[r²SCAN+rVV10] CuPI₅ (P1̄): unit cell volume = 516.6 Å³, number of atoms in the cell = 14
[LDA] CaTiF₆ (C2/m): cell volume V = 265.9 Å³, number of formula units Z = 2
[HSE] In₅GaN₆ (P31m): volume of the conventional unit cell (Z = 1) = 176.3 Å³
[HSE12s] HfTaTi4 (C2/m): conventional cell volume (Z = 2) = 218.2 Å³, volume per atom = 18.18 Å³